[DFT (r2SCAN)] orthorhombic Mn4Fe5Si3 (Imm2): conventional cell volume = 287.0 Å³, number of atoms in the cell = 24